Calculated properties

Q: What does r2SCAN+rVV10 give for Pt2Te3 [R-3m] (temperature: 300 K) (remark: metallic, and in good metals electrons carry most of the heat; the lattice part leaves out scattering by electrons, so may be too high)?
A: The electronic thermal conductivity by Wiedemann Franz at 300 K (r2SCAN) is 27 W/(m K), the lattice thermal conductivity is 10 W/(m K), the isotopically pure lattice thermal conductivity is 10 W/(m K), the lattice thermal conductivity in 100 nm grains is 6.5 W/(m K), the lattice thermal diffusivity is 6.1 mm²/s, the isochoric heat capacity is 1.67 MJ/(m³ K) and the heat capacity weighted anharmonic linewidth percent of frequency is 0.46.

Task: estimate the r²SCAN result for Y2Mg [P4/mmm] (remark: metallic, and in good metals electrons carry most of the heat).
Answer: electronic thermal conductivity by Wiedemann Franz at 300 K 6.5 W/(m K), bulk over shear modulus 1.90, longitudinal sound speed 4.35 km/s, transverse sound speed 2.42 km/s, mean sound speed 2.69 km/s, Debye temperature 259 K and minimum lattice thermal conductivity 0.53 W/(m K)

Q: What does r²SCAN give for anti-CdI2-type dititanium oxide [P-3m1] (temperature: 300 K) (remark: metallic, and in good metals electrons carry most of the heat; the lattice part leaves out scattering by electrons, so may be too high)?
A: The electronic thermal conductivity by Wiedemann Franz at 300 K is 38 W/(m K), the lattice thermal conductivity is 42 W/(m K), the isotopically pure lattice thermal conductivity is 47 W/(m K), the lattice thermal conductivity in 100 nm grains is 27 W/(m K), the lattice thermal diffusivity is 15 mm²/s, the isochoric heat capacity is 2.82 MJ/(m³ K) and the heat capacity weighted anharmonic linewidth percent of frequency is 0.50.

Q: What does r²SCAN give for Ca2Ga3Al [Cm] (remark: metallic, and in good metals electrons carry most of the heat)?
A: The electronic thermal conductivity by Wiedemann Franz at 300 K is 22 W/(m K), the bulk over shear modulus is 1.48, the longitudinal sound speed is 5.09 km/s, the transverse sound speed is 3.03 km/s, the mean sound speed is 3.36 km/s, the Debye temperature is 361 K and the minimum lattice thermal conductivity is 0.81 W/(m K).